r²SCAN predicts that Ir3Si (I4/mcm) has a compression modulus of 321 GPa.
r²SCAN predicts that La2ZnRhO6 (P21/c, No. 14) has a net magnetization of 0.1 μB per atom.
r²SCAN predicts that Y2Cu2Te (P-6m2) has a superconducting gap parameter Δ of 0.039 meV, a London penetration depth λL of 71 nm, a superconducting coherence length of 1500 nm, an electronic specific heat coefficient γ including electron-phonon enhancement of 10 mJ/(K² mol of formula units), a total density of states at EF (spin up + spin down) of 0.62 per eV per atom and a Drude plasma energy of 3.3 eV.
HSE06 gives InGa3As2Sb2 (R3m, No. 160) (ε_biax = -1.5% in the (11-20) plane) a mean atomic volume of 27 A^3/atom.